Simulation summary

r2SCAN run on NbW3Mo8 in Cmmm finished: mean Bader basin volume (Nb) = 14.2 Å³, mean Bader basin volume (W) = 16.5 Å³, mean Bader basin volume (Mo) = 15.9 Å³
r2SCAN run on Au14GaSb in Amm2, no. 38 finished: mean Bader basin volume (Au) = 18.5 Å³, mean Bader basin volume (Ga) = 13.5 Å³, mean Bader basin volume (Sb) = 19.4 Å³
r2SCAN run on La2Ni3Ga2 in Cmcm finished: unscreened plasma energy of free electrons = 3.02 eV, least unscreened plasma energy over polarisations = 2.81 eV, lowest plasmon = 13.34 eV, plasmonic quality −ε1/ε2 at 633 nm = 0.08, sunlight absorbed by an opaque piece = 40 %, daylight through a 10 nm film = 22 %
r2SCAN run on Pa2NHTe2 in Ibam, no. 72 finished: calculated band gap with spin-orbit coupling = 0.00 eV
r2SCAN run on La3Ag3Al in C2/m, no. 12 finished: mean Bader basin volume (La) = 26.8 Å³, mean Bader basin volume (Ag) = 30.1 Å³, mean Bader basin volume (Al) = 18.5 Å³
r2SCAN run on Y2CoZn3 in Cm, no. 8 finished: net magnetic moment = 0.00 μB per atom
r2SCAN run on CuMg6ZnO8 in P4/mmm finished: nearest neighbours (Mg–O) = 2.08 Å, nearest neighbours (Cu–O) = 2.09 Å, nearest neighbours (Zn–O) = 2.11 Å
HSE06 run on In2AlN3 in Cmc21, no. 36, (110) facet, N termination above In, from the bulk band edges finished: surface electron affinity = 3.98 eV